Computed values

Calculations on AgNb2Se4 [Cmce] (element: Ag, temperature: 600, vacancies: 0) with PET-OMat corrected by r2SCAN, by classical dynamics yield a log tracer diffusion coefficient of Ag (or its upper limit) at 600 K in the perfect crystal of -4.63 log₁₀ of cm²/s and an activation energy of Ag's diffusion in the perfect crystal, in dynamics under a potential corrected by DFT of 0.16 eV.